crystal; symmetry; functional; stiffness matrix element C46 [GPa]
monoclinic BaCaO3Pt; C2/m; r²SCAN; 11.4